DFT results

We ran r²SCAN+DMFT at 600 K with a fixed double counting, paramagnetic on ScNi4Au (F-43m) and found that its DMFT spectral gap in the paramagnetic state is 0.0 eV, its DMFT quasiparticle mass enhancement m*/m_b is 1.48, its electronic specific heat coefficient γ per formula unit from dynamical mean-field theory is 15.2 mJ/(mol K²), its largest instantaneous local magnetic moment along one axis from DMFT is 0.98 Bohr magnetons and its maximum persistent local magnetic moment along one axis in the paramagnetic state (DMFT) is 0.12 Bohr magnetons. When FeTi₃Sb₂(PO₄)₆ (#146) is calculated with r²SCAN+U, the μ_0M is 0.14 T.